First-principles data

## cubic ZnSe(110)/hexagonal MoS2(0001)
r2SCAN+rVV10 results
W_sep: 0.24 J/m2
shortest distance across the interface: 3.46 Å
dipole-induced potential shift at the interface: -0.05 eV

## mercury phosphide (HgP2) (space group P6_3/mmc)
r2SCAN+rVV10 results
remark: without LO-TO splitting
highest phonon wavenumber at q = 0 (without LO–TO splitting): 538 cm⁻¹

## MgPd9In2 (space group P4/mmm)
DFT (r2SCAN) results
N_4d(E_F) of Pd in states/(eV·Pd atom): 0.90
N_5s(E_F) of In in states/(eV·In atom): 0.24
N_5p(E_F) of In in states/(eV·In atom): 0.18

## CaMgSe2 (space group R-3m)
DFT (r2SCAN) results
density of states effective mass for electrons: 1.1 m0
N_C (300 K): 2.9e+19 cm⁻³
E_CB2 − E_CB1: 0.86 eV
effective mass of holes: 0.67 m0
density of states effective mass of holes: 0.77 m0
N_V (300 K): 1.7e+19 cm⁻³

## intermetallic CoNiGa2 (space group P4/mmm)
DFT (PBEsol) results
magnetic moment per atom: 0.14 Bohr magnetons per atom

## KDy(CO3)2 (space group C2/c), (110) surface, ending in O over K
DFT (r2SCAN) results
perpendicular relaxation of the outermost oxygen atoms away from the slab's central plane: -0.11 Å

## ordered Ag2ZnIn0.5Ga0.5 (space group Cmmm), -0.75% axial strain in the [001] direction
PET-MAD-S 1.6 (machine-learned potential) results
wavenumber of the lowest-lying optical phonon at the Brillouin zone centre (negative if imaginary): 39.77 cm⁻¹

## intermetallic Sc4Mg5In (space group C2/m)
DFT (r2SCAN) results
resistivity–mean free path product along the worst axis: 22.6 ×10⁻¹⁶ Ω m²
transport spin polarisation: 2 %